DFT results

r2SCAN+rVV10 run on Rb1 Sc2 Se5 Y1 (space group P2_1/m) finished: E_form = -2.00 eV atom⁻¹
DFT-r2SCAN run on N12 Si11 (space group I-43m) finished: E_form = -1.11 eV atom⁻¹
r2SCAN+U run on NiMn2F6 (space group P-1) finished: E_form = -2.69 eV atom⁻¹
DFT-r2SCAN run on Nb2 Ru3 Si2 (space group R3m) finished: E_form = -0.60 eV atom⁻¹
r2SCAN+U run on CsCrCl3 (space group Cmcm) finished: E_form = -1.77 eV atom⁻¹
DFT-r2SCAN run on Pd1 Se1 Si1 (space group Pca2_1) finished: E_form = -0.47 eV atom⁻¹
DFT-r2SCAN run on Y2Rh3PtSi4 (space group P4mm) finished: E_form = -1.17 eV atom⁻¹
r2SCAN+rVV10 run on As2 Ba1 Mg1 O7 (space group P2_1/c) finished: E_form = -2.22 eV atom⁻¹